{"compound": "orthorhombic LiZn(CO3)(OH)", "space_group": "No. 31", "system": "T/K = 300", "method": "r2SCAN meta-GGA", "isochoric heat capacity Cv [MJ/(m³ K)]": 2.39}
{"compound": "Pd(BF4)F", "space_group": "P4/n", "system": "at 300 K", "method": "r2SCAN meta-GGA", "isochoric heat capacity Cv [MJ/(m³ K)]": 2.43}
{"compound": "monoclinic ScP3O9 (scandium metaphosphate)", "space_group": "No. 9", "system": "T/K = 300", "method": "r2SCAN meta-GGA", "isochoric heat capacity Cv [MJ/(m³ K)]": 1.94}
{"compound": "hexagonal Tl3BO3 (thallium(I) orthoborate)", "space_group": "No. 176", "system": "T/K = 300", "method": "r2SCAN meta-GGA", "isochoric heat capacity Cv [MJ/(m³ K)]": 1.62}
{"compound": "orthorhombic LaTaON2 (lanthanum tantalum oxynitride)", "space_group": "No. 26", "system": "T/K = 600", "method": "r2SCAN meta-GGA", "isochoric heat capacity Cv [MJ/(m³ K)]": 2.89}
{"compound": "NaYP2O7", "space_group": "P21", "system": "at 300 K", "method": "r2SCAN meta-GGA", "isochoric heat capacity Cv [MJ/(m³ K)]": 2.00}